DFT-LDA run on Pb2FeNbO6 (P4/mmm) (remark: another spin order may be lower) finished: magnetic moment per formula unit = 2.72 μB
DFT (PBE) run on HfMoTi2O8 (P2) (remark: another spin order may be lower) finished: magnetic moment per formula unit = 1.85 μB